crystal	functional	result
Si0.875Ge0.125/Si0.875Sn0.125 on Ge(001)	HSE06 + spin-orbit coupling	calculated E<sub>g</sub>(Si<sub>0.875</sub>Ge<sub>0.125</sub>) 0.494 eV
YAl<sub>0.5</sub>Lu<sub>0.5</sub>O<sub>3</sub>–KTaO<sub>3</sub> heterointerface, strained to PbTiO<sub>3</sub> (001)	a dielectric-dependent hybrid + spin-orbit coupling	calculated E<sub>g</sub>(YAl<sub>0.5</sub>Lu<sub>0.5</sub>O<sub>3</sub>) 7.040 eV; calculated E<sub>g</sub>(KTaO<sub>3</sub>) 3.826 eV